Calculated properties

| formula | space group | functional | remark | result |
|---|---|---|---|---|
| InO | P4<sub>1</sub>2<sub>1</sub>2, tetragonal | MACE-MPA-0+D3(BJ) (machine-learned potential) | - | unit-cell volume 361.6 Å³; number of atoms in the cell 16; volume per atom 22.60 Å³ |
| Pb<sub>3</sub>Sb | Pm, monoclinic | PBEsol | - | unit cell volume (4 atoms) 117.9 Å³ |
| MgAuInSe<sub>3</sub> | Cm, monoclinic | r2SCAN+rVV10 | - | unit cell volume 323.5 Å³; number of formula units Z 2 |
| rhombohedral CsGeCl3 | R3m | PBE | - | volume of the unit cell (hexagonal axes, Z = 3) 505.7 Å³ |
| Zn<sub>2</sub>Pb<sub>3</sub>SnS<sub>6</sub> | P3m1, trigonal | vdW-DF2 | doubtful: this method may have relaxed the cell to another structure than the given one | cell volume V (12 atoms) 323.4 Å³ |
| Pb2RuBiO6 | P21/c | HSE06 | not the ground state | unit cell volume (20 atoms) 290.5 Å³; volume per atom 14.53 Å³ |
| CsCl-type RuAl | - | PBEsol | - | volume of the unit cell (Z = 1) 26.48 Å³ |
| Li2H6PtO6 | P-3 | HSE06+D3 | - | volume of the conventional unit cell 109.1 Å³; number of atoms in the cell 15 |